## rhombohedral potassium hexafluoroaurate(V) in R-3m, #166
GW (G0W0 from r²SCAN) results
calculated minimum direct band gap: 6.52 eV
Z factor at the valence band edge: 0.77
CBM quasiparticle weight Z: 0.80
calculated band gap with SOC: 6.44 eV
calculated direct band gap with SOC: 6.49 eV

## alpha-calcium tetrahydroborate in Fddd, #70
GW (G0W0 from r²SCAN) results
calculated minimum direct band gap: 8.49 eV
Z factor at the valence band edge: 0.81
CBM quasiparticle weight Z: 0.85

## NaNpVCl6 in P-31c
r²SCAN+U results
calculated minimum direct band gap: 2.70 eV
calculated band gap with SOC: 2.74 eV

## RbLiHfF6 in P-31c
HSE06 results
calculated minimum direct band gap: 9.51 eV
calculated band gap with SOC: 9.49 eV
calculated direct band gap with SOC: 9.49 eV

## monoclinic GaAl2Te3 in C2/m, #12
HSE06 results
calculated minimum direct band gap: 2.02 eV
calculated band gap with SOC: 1.91 eV
calculated direct band gap with SOC: 1.96 eV

## NaGdO2 in R-3m
HSE06 results
calculated minimum direct band gap: 5.64 eV
calculated band gap with SOC: 5.56 eV

## Al5CO4N in P3
HSE06 results
calculated minimum direct band gap: 5.08 eV

## orthorhombic NaCdVO4 in Cmcm, #63
HSE06 results
calculated minimum direct band gap: 4.70 eV
calculated band gap with SOC: 4.70 eV

## C8H8HoNO9 in P-1
r²SCAN+rVV10 results
remark: 4f levels left out
calculated minimum direct band gap: 3.09 eV

## monoclinic Rb2PbCe2S6 in C2/m, #12
HSE06 results
calculated minimum direct band gap: 1.90 eV
calculated band gap with SOC: 1.74 eV
calculated direct band gap with SOC: 1.76 eV

## trigonal praseodymium oxysulphide in P-3m1, #164
HSE06 results
remark: 4f levels left out
calculated minimum direct band gap: 4.52 eV
calculated band gap with SOC: 3.86 eV

## monoclinic Tl2HfI2Br4 in C2/m, #12
HSE06 results
calculated minimum direct band gap: 3.58 eV
calculated band gap with SOC: 3.34 eV
calculated direct band gap with SOC: 3.43 eV